Simulation summary

1. Ni12Ag3Sn [P4/mmm, No. 123]: GGA-PBEsol unit cell volume (Z = 1) 192.6 Å³
2. Heusler Co2FeSn [Fm-3m]: PET-OMat-S (machine-learned potential) conventional cell volume 214.7 Å³, number of formula units Z 4
3. Na3HI2 [P4/mmm]: DFT-LDA unit-cell volume (6 atoms) 177.0 Å³, volume per atom 29.50 Å³
4. Co2IrAl3 [P-3m1, No. 164]: DFT-LDA cell volume V 70.46 Å³, number of formula units Z 1
5. MgLi2SiS4 [C2, No. 5]: PBEsol+D3 conventional cell volume 313.4 Å³, number of atoms in the cell 16
6. TiAl3-type Pd3In: PET-OMat-S (machine-learned potential) unit-cell volume 131.6 Å³, number of formula units Z 2
7. ZrTi2O [Cmmm, No. 65]: r²SCAN conventional cell volume (Z = 2) 118.5 Å³
8. SnSi3CGe3 [Cm, No. 8]: GGA-PBEsol conventional cell volume (16 atoms) 314.9 Å³
9. ZrTi2B6 [R-3m, No. 166]: PET-OMAD-S (machine-learned potential) volume of the unit cell (hexagonal axes) 243.9 Å³, number of formula units Z 3
10. SeBr3 [Cm, No. 8]: HSE06+D3 volume of the unit cell 546.5 Å³, number of formula units Z 4
11. Sn2Ge2As3P [C2, No. 5]: GGA-PBEsol unit cell volume 373.7 Å³, number of formula units Z 2
12. CaYS2 [P63/mmc]: GGA-PBEsol unit cell volume (8 atoms) 170.3 Å³
13. KLaTe2 [R-3m, No. 166]: r2SCAN+rVV10 unit-cell volume (hexagonal axes, Z = 3) 460.6 Å³
14. InGaTe2 [P3m1, No. 156]: rev-vdW-DF2 cell volume 399.5 Å³, number of formula units Z 3, volume per atom 33.29 Å³
15. GeSnO4 [I41md]: GGA-PBE unit cell volume 267.6 Å³, number of atoms in the cell 24, volume per atom 11.15 Å³
16. Ga3AlO6 [R3, No. 146]: PET-OMat-S (machine-learned potential) volume of the conventional unit cell (hexagonal axes, 30 atoms) 292.3 Å³
17. MnCl2 [Cmc21, No. 36]: rVV10 volume of the unit cell (Z = 4) 271.4 Å³
18. Mg5AlZn2 [Amm2, No. 38]: r²SCAN unit cell volume 302.5 Å³, number of atoms in the cell 16, volume per atom 18.91 Å³
19. wurtzite GaP: r²SCAN volume of the conventional unit cell 80.89 Å³, number of atoms in the cell 4, volume per atom 20.22 Å³
20. rock-salt SrS [Fm-3m]: r2SCAN+rVV10 unit cell volume 217.8 Å³, number of atoms in the cell 8
21. Ga2Ge2SeS [R3m, No. 160]: r2SCAN+rVV10 cell volume (hexagonal axes) 416.0 Å³, number of formula units Z 3
22. MoOCl2 [C2/m, No. 12]: r2SCAN+U+rVV10 conventional cell volume (16 atoms) 319.0 Å³
23. IrNiGeSi [P21/m, No. 11]: GGA-PBE volume of the unit cell 114.6 Å³, number of atoms in the cell 8, volume per atom 14.32 Å³
24. WN [Pnma, No. 62]: MS0 unit cell volume 80.41 Å³, number of formula units Z 4
25. YZrSn [P4/nmm, No. 129]: r2SCAN+rVV10 volume of the conventional unit cell (Z = 2) 156.1 Å³, volume per atom 26.01 Å³
26. Rb3NbSe3Te [R3m, No. 160]: r2SCAN+D3(BJ) unit cell volume (hexagonal axes) 876.9 Å³, number of atoms in the cell 24
27. Sn2PtS6 [P-3m1]: vdW-DF-C09 (remark: doubtful: it relaxed to a cell whose proportions differ from the given one's by over 8%) cell volume (Z = 1) 184.6 Å³
28. CdZn4O2Te3 [R3m, No. 160]: r2SCAN+D3(BJ) unit cell volume (hexagonal axes) 659.3 Å³, number of atoms in the cell 30
29. Ta17Se3S4 [P4mm]: r2SCAN+rVV10 unit cell volume (Z = 1) 424.8 Å³, volume per atom 17.70 Å³
30. 3C-GeC: GGA-PBE unit cell volume 98.39 Å³, number of atoms in the cell 8, volume per atom 12.30 Å³
31. NbIr2B2 [Cc, No. 9]: r²SCAN cell volume V 230.8 Å³, number of formula units Z 4
32. TiTaNb [I4mm]: r²SCAN unit cell volume (6 atoms) 106.2 Å³, volume per atom 17.70 Å³